Simulation summary

Calculations on Sc3Ga [Pm-3m, #221] with DFT (LDA) yield a C44 of 50.56 GPa, a VRH Poisson's ratio of 0.256, a longitudinal sound velocity vl (polycrystalline) of 5.512 km/s, a transverse wave speed cT in a polycrystalline solid of 3.159 km/s and a Debye temperature from elastic constants of 389.7 K.

With DFT (r2SCAN), we obtain for Ti2TaAlC2 [P6_3/mmc, #194] a computed E_gap of 0.00 eV.